| Formula | Space group | Functional | Result |
|---|---|---|---|
| Sr4TiN4 | P-1 | r²SCAN+rVV10 | conventional cell volume 327.1 Å³; number of atoms in the cell 18 |
| Br₃Cs₂I₃Mo | Amm2 | r²SCAN+rVV10 | conventional cell volume (36 atoms) 1408 Å³ |